crystal & space group & functional & result \\
\hline
tetragonal Cu$_{2}$NbGe & P4/mmm, tetragonal & r2SCAN & optical dielectric constant (real part, 633 nm) 9.0; imaginary part of the dielectric function at 633 nm 17 \\
hexagonal Nb$_{2}$CoNi$_{3}$ & P6$_{3}$/mmc, hexagonal & r2SCAN & mean Bader effective charge Q$_{B}$ of Nb 0.97 e; mean Bader effective charge Q$_{B}$ of Co -0.37 e; mean Bader effective charge Q$_{B}$ of Ni -0.53 e \\